According to r2SCAN, Y4Zr2Sn3N3 in C2/c has a ρλ along the worst axis of 60.5 ×10⁻¹⁶ Ω m². At the r2SCAN+rVV10 level, SrCaBi2 in P4/mmm shows a ρλ along the worst axis of 129 ×10⁻¹⁶ Ω m². At the r2SCAN level, Ti5ZnGa4 in P4/mmm shows a ρλ along the worst axis of 36.0 ×10⁻¹⁶ Ω m². At the r2SCAN level, Mg8Zn2In in Immm shows a ρλ along the worst axis of 15.8 ×10⁻¹⁶ Ω m². According to r2SCAN, CaMgPd6 in P4/mmm has a ρλ along the worst axis of 12.6 ×10⁻¹⁶ Ω m². According to r2SCAN, IrCu4Zn3 in Immm has a ρλ along the worst axis of 14.0 ×10⁻¹⁶ Ω m². According to r2SCAN, Mn3P in I-4 has a ρλ along the worst axis of 51.6 ×10⁻¹⁶ Ω m². According to r2SCAN, YbRuRhGe2 in I-4m2 has a ρλ along the worst axis of 17.8 ×10⁻¹⁶ Ω m² and a spin polarization of the current of 31 %. At the r2SCAN level, Sc5NS4 in I4/mmm shows a ρλ along the worst axis of 33.9 ×10⁻¹⁶ Ω m². At the r2SCAN level, PdCuSi in P4/nmm shows a ρλ along the worst axis of 11.2 ×10⁻¹⁶ Ω m². According to r2SCAN, RhPt2Cu in R-3m has a ρλ along the worst axis of 10.2 ×10⁻¹⁶ Ω m² and a spin polarization of the current of 5 %. According to r2SCAN, Ca2PdAl6 in P-3m1 has a ρλ along the worst axis of 15.9 ×10⁻¹⁶ Ω m². According to r2SCAN, Ag6InSb in P4/mmm has a ρλ along the worst axis of 18.5 ×10⁻¹⁶ Ω m². At the r2SCAN level, Sr2PdAgAl4 in Amm2 shows a ρλ along the worst axis of 20.4 ×10⁻¹⁶ Ω m². At the r2SCAN level, SrNi3 in R-3m shows a ρλ along the worst axis of 72.5 ×10⁻¹⁶ Ω m² and a spin polarization of the current of 56 %. At the r2SCAN level, ZrMnNi in Amm2 shows a ρλ along the worst axis of 26.1 ×10⁻¹⁶ Ω m² and a spin polarization of the current of 52 %.